First-principles data

When TaIr3Al2 (P4/mmm) is calculated with r²SCAN, the unit cell volume (Z = 1) is 85.13 Å³ and the volume per atom is 14.19 Å³.